| Compound | Space group | System | Functional | Result |
|---|---|---|---|---|
| Sr₃In(BO₃)₃ | R3̄, No. 148 | (112̄0) surface plane, top layer SrO, then Sr | r2SCAN | energy of occupied surface states above the valence band maximum 0.40 eV; mean of the two principal surface stresses (tension positive) 0.4 N/m |
| Ca4GaNbO8 | P21/c | (10-1) surface, ending in NbO2 over Ca | r2SCAN | energy of occupied surface states above the valence band maximum 0.62 eV; mean of the two principal surface stresses (tension positive) 0.9 N/m |
| Ni₂Sc₂O₇ | Fd3̄m, No. 227 | (110) surface plane, top layer half a plane of O, then half a plane of NiSc, half a plane of O and NiScO₃ | r²SCAN+U | energy of occupied surface states above the valence band maximum 0.24 eV; lowest empty surface level below the bottom of the conduction band 0.20 eV; mean of the two principal surface stresses (tension positive) 1.9 N/m |